Simulation summary

KSr3Br7 in #12
functional: r²SCAN+rVV10
me* at 3° from [10−1]: 0.36 m_e
b-axis electron effective mass: 0.40 m_e
me* at 12° from [101]: 0.41 m_e

Zr6CN in #163
functional: r2SCAN
optical reflectivity R at 450 nm: 47 %
optical reflectivity R at 550 nm: 55 %
optical reflectivity R at 633 nm: 53 %
optical reflectivity R at 650 nm: 52 %

BaY2NiO5 in Immm
functional: r2SCAN
E_f: -3.06 eV per atom

PtSe2F in P-1, at 600 K
functional: r²SCAN+rVV10
phonon frequency at which cumulative κ_lat reaches 50% of the total: 44 cm^-1
phonon frequency at which cumulative κ_lat reaches 90% of the total: 111 cm^-1

PtTiCuAl3 in #25
functional: HISS
cell volume per atom: 16.8 Å³/atom

LiAgMgCl4 in Imma
functional: r2SCAN
electron effective mass along the c axis: 0.40 m_e
me* along a: 0.41 m_e
b-axis electron effective mass: 0.42 m_e

amorphous Si0.68Ca0.25Zr0.07O1.62N0.09
functional: r²SCAN+rVV10
remark: a learned potential made the glass
density (d): 2.773 g/cm³
Young's modulus (Y): 68.979 GPa
mean cationic coordination number ⟨CN⟩: 4.554
average nearest-neighbor bond length: 1.910 angstrom
ΔEf: -3.004 eV per atom

amorphous Al50N50, vacancy on the N site (V_{N}), mean over sites
functional: HSE06
remark: this method missed its lab check in oxides; a learned potential made the glass; only 3 of 6 sites gave a value
vertical trap level above the valence band edge for q = +1 → 0: 3.58 eV
vertical transition level (+1 → 0), depth below the conduction band minimum: 0.02 eV
vertical trap level above the valence band edge for q = -1 → 0: 1.87 eV
vertical transition level (-1 → 0), depth below the conduction band minimum: 1.61 eV

BaIrNiZn (11-20) surface in #160, 6.4 Å film
functional: r2SCAN
remark: doubtful: the cells may differ in a second way, such as a distortion that only some of them made, so their differences needn't come from the stated change
near-Fermi-level density of states (DOS, window half-width ≈ 0.2 eV): 0.644 states/eV per atom

ReCo2Ge in #225
functional: r²SCAN-L
cell volume per atom: 12.8 Å³/atom

Fe2(OH)3Cl in C2/m
functional: r²SCAN+U shifted to the HSE06 gap
long-wavelength refractive index: 1.75
ε∞: 3.05
refractive index at a wavelength of 589 nm: 1.78
birefringence Δn at long wavelengths: 0.027
birefringence Δn at 589 nm: 0.030
νd: 36

Cu2CdSiSe3S in #8
functional: r2SCAN
second-order elastic constant C44: 36.2 GPa
second-order elastic constant C55: 37.4 GPa
second-order elastic constant C66: 17.2 GPa
second-order elastic constant C15: -0.5 GPa
second-order elastic constant C25: 0.0 GPa
second-order elastic constant C35: -1.0 GPa